Computed values

According to r2SCAN, Li2PaUN4 [I-4m2] has an on-site magnetic moment m_U of 0.92 Bohr magnetons.